DFT results

With r2SCAN+rVV10, we obtain for CsCuPaTe3 in Cmcm a cesium 5p occupation number per atom of 6.0, a cesium 5p band centre (filled states only, valence band top at zero) of -9.24 eV, a copper 3d occupation number per atom of 9.8, a copper 3d band centre (filled states only, valence band top at zero) of -2.55 eV, a protactinium 6d occupation number per atom of 2.6 and a protactinium 5f occupation number per atom of 1.9. Calculations on trigonal PuAgNaBr6 in P-31c, #163 with r2SCAN+rVV10 yield an absolute local spin moment on Pu including SOC of 3.85 μ_B and a total spin magnetic moment with spin-orbit coupling of 3.87 μB per formula unit.